DFT results

Al2Sc5 in R-3m
functional: DFT (r2SCAN)
optical absorption per unit volume of a small spherical particle in water between 400 and 700 nm: 18 μm²/μm³
optical absorption per unit volume of a small spherical particle in water between 700 and 1350 nm: 5.9 μm²/μm³

Ga5Cu6Zr3 in Immm
functional: DFT (r2SCAN)
unscreened plasma frequency: 3.23 eV
root-mean-square Fermi velocity: 3.97 ×10⁵ m/s
ρλ: 20.8 ×10⁻¹⁶ Ω m²
lowest plasma frequency ω_p: 2.43 eV
maximum plasma frequency: 4.07 eV
resistivity scaling figure of merit ρλ for the best axis: 12.9 ×10⁻¹⁶ Ω m²

Sn4AlInNa2 in P2_1, temperature: 900, bands: hse06, carriers: electrons, doping: 19
functional: phonons at Γ and the response to a field (r²SCAN+rVV10)
total (electronic + ionic) dielectric constant passed to AMSET: 23.7
effective polar optical phonon energy: 13 meV

Bi2Y6Sb3Te in C2/m
functional: r²SCAN+rVV10
G-modulus: 40.5 GPa
Young's modulus: 101 GPa
transverse contraction ratio: 0.24
calculated density: 6.66 g/cm3
bulk modulus (K): 64.5 GPa
universal anisotropy index A^U: 1.1

Mg2SiGeAs4 in I-4
functional: AM05
lowest optical-branch frequency at the BZ center (negative for an imaginary mode): 70.40 cm-1

CuCeSi in P6_3/mmc
functional: DFT (r2SCAN)
ρλ product along the least favorable axis: 124 ×10⁻¹⁶ Ω m²
charge-current spin polarization P_j: -1 %

PbPt8 in I4/mmm
functional: SG4
calculated band gap: 0.0 eV

chalcopyrite SnCdAs2
functional: RPBE
K_0: 42 GPa

ZnCu2Ni5 in I4/mmm
functional: r²SCAN with spin–orbit coupling
magnetocrystalline anisotropy K: -0.24 MJ/m³
E_MAE: -0.027 meV per magnetic atom
μ₀M_spin: 0.30 T

ZrHfSeS5 in Pm
functional: r²SCAN and r²SCAN+rVV10
remark: signs depend on the cell's orientation
r11^el: 5.59 pm/V
r33^el: 0.72 pm/V
r21^el: 0.32 pm/V
r62^el: 0.32 pm/V
r51^el: -0.63 pm/V
r13^el: -0.31 pm/V

Fe3Zr2Si in P6_3/mmc
functional: DFT (r2SCAN)
4d orbital population per Zr atom (occupied states): 3.2
barycentre of the filled part of the Zr 4d band referenced to the Fermi energy: -2.32 eV
3d orbital population per Fe atom (occupied states): 6.8
barycentre of the filled part of the Fe 3d band referenced to the Fermi energy: -2.42 eV
3p orbital population per Si atom (occupied states): 3.2
barycentre of the filled part of the Si 3p band referenced to the Fermi energy: -3.70 eV

ZnCeRbSe3 in Cmcm
functional: r²SCAN+rVV10
m_e* (DOS): 11 m0
CB effective density of states at room temperature: 8.6e+20 cm^-3
separation between the lowest conduction band and the next one of the same spin: 0.00 eV
spin splitting between the conduction band edges: 0.12 eV
hole DOS effective mass: 18 m0
300 K effective density of valence-band states N_V: 1.9e+21 cm^-3

ZnCuPdRh in F-43m
functional: DFT (r2SCAN)
formation energy per atom: -0.3 eV/atom

Tl3MgIn3Br8 in R-3m
functional: hybrid DFT (HSE06)
calculated band gap: 2.4 eV

In2Zr5Si2 in Cmce
functional: DFT (r2SCAN)
unscreened Drude plasma energy: 2.29 eV
minimum unscreened ħω_p over polarizations: 1.47 eV
lowest plasmon energy: 15.78 eV
opaque-surface solar absorptance α_sol: 47 %
T_vis of a 10 nm film: 25 %
spectral width of the hyperbolic regime: 0.00 eV

TiZr5Hf6Ba12O36 in P4/mmm
functional: DFT (r2SCAN)
net spin moment: 0.0 μB per atom

Co2PbSbO6 in R3
functional: r²SCAN+U
electron effective mass in the ab plane: 7.2 m0
effective mass of electrons along the crystallographic c axis: 9.3 m0

ZnYAsO in R-3m
functional: DFT (r2SCAN)
G-modulus: 54.4 GPa
Young's modulus: 138 GPa
transverse contraction ratio: 0.27
calculated density: 5.85 g/cm3
bulk modulus (K): 98.4 GPa
universal anisotropy index A^U: 0.11

ordered Ta1.5Nb0.5Re in P4/mmm
functional: hybrid DFT (HSE06)
lowest optical-branch frequency at the BZ center (negative for an imaginary mode): 91.33 cm-1

TeCl in C2/m
functional: r²SCAN+rVV10 shifted to the HSE06 gap
refractive index n (λ → ∞): 3.07
electronic part of the relative permittivity (ε_el): 9.41
n(589 nm): 3.75
long-wavelength birefringence: 0.521
birefringence value (Δn) at λ = 589 nm: 0.900
photon energy hν at the 1 per micron onset of direct absorption: 2.05 eV

Zr3O in R-3m
functional: DFT (PBEsol)
K_0: 142 GPa

AgSr2P in Cmcm
functional: r²SCAN+rVV10
minimum Sr–P interatomic distance: 2.95 Å
first-neighbor distance r(Ag–Ag): 3.23 Å

CaGeB2O6 in R-3, V_{O}, in the growth that favours it most
functional: r²SCAN with HSE06 band edges
defect formation energy with E_F halfway between the VBM and CBM: 2.46 eV

ZnPd5Ca6 in Immm
functional: DFT (r2SCAN)
minimum Ca–Pd interatomic distance: 3.02 Å
minimum Ca–Zn interatomic distance: 3.10 Å